First-principles data

The 237Np Mössbauer spectrum of NpB6 in Pm-3m was studied in r2SCAN, where its isomeric shift of Np referred to NpAl2 equals 37 mm/s.
Within r2SCAN, the 237Np Mössbauer spectrum of Na6NpO6 in No. 148 is found to have an isomeric shift of Np referred to NpAl2 of -61 mm/s.
Within r2SCAN, the 237Np Mössbauer spectrum of Li2MgNpS4 in No. 10 is found to have an isomeric shift of Np referred to NpAl2 of -5 mm/s.
The 237Np Mössbauer spectrum of NpOCl in No. 166 was studied in r²SCAN+rVV10, where its isomeric shift of Np referred to NpAl2 equals 24 mm/s.
Within r²SCAN+rVV10, the 237Np Mössbauer spectrum of Cs2NpS2Cl2 in No. 139 is found to have an isomeric shift of Np referred to NpAl2 of -3 mm/s.
Within r²SCAN+rVV10, the 237Np Mössbauer spectrum of RbZnNpTe3 in No. 63 is found to have an isomeric shift of Np referred to NpAl2 of 24 mm/s.
The 237Np Mössbauer spectrum of Tl3Np2PuSe6 in No. 12 was studied in r²SCAN+rVV10, where its isomeric shift of Np referred to NpAl2 equals 21 mm/s.
Within r2SCAN, the 237Np Mössbauer spectrum of Cs2NpF7 in No. 15 is found to have an isomeric shift of Np referred to NpAl2 of -36 mm/s.